Crystal	Space group	Case	Method	Remark	Result
Sr2MnO3	Immm	+1% uniaxial strain along [010]	r2SCAN+rVV10	-	density of states N(E) averaged over approximately E$_F$ ± 0.2 eV 0.102 states/eV per atom; spin polarization near the Fermi level 4.46 %; largest local spin magnetic moment μ$_{spin}$ 3.235 μB
hexagonal hafnium ditelluride	P6$_3$mc	+1.6% biaxial strain in the (0001) plane, other dimensions held	DFT (LDA)	-	density of states N(E) averaged over approximately E$_F$ ± 0.2 eV 0.254 states/eV per atom
orthorhombic Au$_2$Tl$_2$Se$_3$S	Amm2	+2.4% uniaxial strain along [010], other dimensions held	DFT (PBEsol)	-	density of states N(E) averaged over approximately E$_F$ ± 0.2 eV 0.105 states/eV per atom; strain energy per atom 1.513 meV/atom; tension-positive uniaxial stress 0.778 GPa
hexagonal Rh$_6$TiW	P-6m2	-	optB88-vdW	-	density of states N(E) averaged over approximately E$_F$ ± 0.2 eV 0.711 states/eV per atom
tetragonal Ga$_3$Rh$_2$Fe	P4/mmm	on the lattice of FeRh2Al3	vdW-DF-cx	-	density of states N(E) averaged over approximately E$_F$ ± 0.2 eV 0.415 states/eV per atom
orthorhombic In$_3$Ir$_2$TiZr$_2$	Amm2	-	hybrid DFT (HSE06)	doubtful	density of states N(E) averaged over approximately E$_F$ ± 0.2 eV 0.183 states/eV per atom
La2Rh4FeSb3	P-4m2	on the lattice of La2Rh4FeAs3	rMGGAC	-	density of states N(E) averaged over approximately E$_F$ ± 0.2 eV 0.528 states/eV per atom; spin polarization near the Fermi level -26.27 %; largest local spin magnetic moment μ$_{spin}$ 3.092 μB
tetragonal AgV	P4/nmm	-	revTPSS	-	density of states N(E) averaged over approximately E$_F$ ± 0.2 eV 0.935 states/eV per atom